Simulation summary

- Bi3SbSe6 (P21/m), (20-1) facet: r2SCAN+rVV10 surface energy 0.30 J/m²